HSE06 gives MnCu3Al4 (P4/mmm) (remark: other calculations of this phase find no net moment) a magnetic moment of 3.08 μB/formula unit.
r2SCAN predicts that CrPt₆Y (P4/mmm) has a net magnetic moment of 0.00 μB per formula unit.
r2SCAN+U gives Mn₂O₆ScW (P1) a magnetic moment of 0.00 μB/formula unit.
r2SCAN+rVV10 gives BiCaCs (P4/nmm) a magnetic moment per formula unit of 0.00 μB.
r2SCAN gives Zr5Co3Ni (I4mm) (remark: the magnetic order is undecided) a net moment m per formula unit of 2.67 μB.
MS-PBEl gives Al₆CoFe₅ (Cmmm) (remark: another spin order may be lower) a total magnetic moment of 2.97 μB per formula unit.
r2SCAN gives Cd2Zn3Se5 (I-4m2) a total magnetization of 0.00 μB per formula unit.
OFR2 predicts that InPd₂Pr (Fm3̄m) (remark: other calculations of this phase find no net moment) has a net moment per formula unit of 2.17 μB.
r2SCAN predicts that CaCdB2O5 (P1) has a net moment of 0.00 μB/formula unit.
r2SCAN+rVV10 predicts that Ca₄Mg₂O₄Ru (I4/mmm) (remark: the magnetic order is undecided) has a total spin moment per formula unit of 0.16 μB.
r2SCAN gives Pd₂₉Tl₇ (Pmm2) (remark: the magnetic order is undecided) a magnetic moment of 0.83 μB per formula unit.
r2SCAN gives K₂MgSb (P4/nmm) a net magnetic moment of 0.00 μB/formula unit.
r2SCAN+U predicts that Lu2MnFeO6 (P21/c) (remark: the magnetic order is undecided) has a net moment per formula unit of 4.0 μB.
HSE06 predicts that AsNp₄P₃ (Im3̄m) (remark: another spin order may be lower) has a total spin moment of 15.47 μB per formula unit.
r2SCAN predicts that Cu₄Rb₄S₅ (Cmmm) has a magnetic moment of 0.00 μB per formula unit.
r2SCAN+rVV10 gives K₂Sc₃Te₆ (C2/m) a net magnetic moment of 0.00 μB/formula unit.
r2SCAN gives LiMgPd (Cmmm) a total magnetic moment of 0.00 μB per formula unit.
r2SCAN+rVV10 gives CsTaTe₄Tl₂ (I4̄2m) a magnetic moment of 0.00 μB/formula unit.
r2SCAN+rVV10 gives O₄Pd₃Sr (Pm3̄n) a magnetic moment per formula unit of 0.00 μB.
r2SCAN predicts that Re₅Tc₃Zr₄ (P6̄m2) has a total magnetization of 0.00 μB per formula unit.
PBEsol predicts that FeMgPd₆ (Fmm2) (remark: another spin order may be lower) has a magnetic moment per formula unit of 4.51 μB.
r2SCAN predicts that PaRu₂Y (Fm3̄m) has a magnetic moment per formula unit of 0.00 μB.
r2SCAN predicts that AlSiCN (Pmn21) has a total spin moment per formula unit of 0.00 μB.
r2SCAN+rVV10 gives SeSn₄Sr₃ (I4/mcm) a net moment per formula unit of 0.00 μB.
r2SCAN gives Ge₅V₆ (Ibam) a total spin moment per formula unit of 0.97 μB.
r2SCAN+U predicts that K2NiF4-type La₂NiO₄ has a total magnetic moment of 0.00 μB/formula unit.
r2SCAN+rVV10 gives CaP₃ (C2/m) a magnetic moment per formula unit of 0.00 μB.
r2SCAN+rVV10 gives AuBaFTe (P2₁/m) a magnetic moment of 0.00 μB/formula unit.
r2SCAN+SOC gives CaO₆Ru₂Sr (P4/mmm) (remark: another spin order may be lower) a total magnetization of 4.16 μB per formula unit.
PBEsol predicts that ErN₄Ti₃ (P6₃/mmc) (remark: another spin order may be lower) has a net moment m per formula unit of 2.43 μB.
optB86b-vdW gives PoSe₃ (P2₁/m) a net magnetic moment of 0.00 μB per formula unit.
RPBE gives Fe2MnSi (Fm-3m) (remark: in its own antiferromagnetic order) a magnetic moment of 0.00 μB/formula unit.